Simulation summary

Na₃P₁₁ in Pbcn
functional: r2SCAN
total spin moment: 0.00 μB/formula unit

VLi₃Cs₂O₄ in Ibam
functional: r²SCAN+U
total spin moment: 0.00 μB/formula unit

BiLiCs₂ in Cmcm
functional: HSEsol
total spin moment: 0.00 μB/formula unit

NiEr₂BaO₅ in Immm
functional: r²SCAN+SOC
remark: other calculations of this phase find no net moment
total spin moment: 7.89 μB/formula unit